Calculated properties

- orthorhombic ZrRhPtPd (#47): GGA-PBEsol B_0 229 GPa
- Nb2MoRh (P4/mmm): r2SCAN meta-GGA B_0 230 GPa
- YZnAl (P63/mmc): r2SCAN meta-GGA B_0 76 GPa
- hexagonal Zr3RuPd2Al3 (#189): GGA-PBEsol B_0 147 GPa
- cubic YMgPd2 (#225): r2SCAN meta-GGA B_0 96 GPa
- trigonal CoTeSe (#156): r²SCAN+rVV10 B_0 58 GPa
- Fe3PtNi2 (Cmmm): EAM (force field) B_0 160 GPa
- cubic potassium thioantimonite (#198): r²SCAN+rVV10 B_0 20 GPa
- MgHf3N (Pm-3m): PET-OMAD-S (machine-learned potential) B_0 133 GPa
- Fe7Ni3 (C2/m): r2SCAN meta-GGA B_0 186 GPa
- tetragonal MgNi2Al (#123): HSE06 hybrid DFT B_0 120 GPa
- Nb3Ir (Pm-3n): r2SCAN meta-GGA B_0 234 GPa
- rhombohedral La2IrAu (#166): r2SCAN meta-GGA B_0 65 GPa
- Ti3Cu4Ga2 (C2/m): r2SCAN meta-GGA B_0 136 GPa
- BeCd5Te6 (P3m1): GGA-PBEsol B_0 44 GPa
- RbV3O8 (P21/m): r2SCAN meta-GGA B_0 32 GPa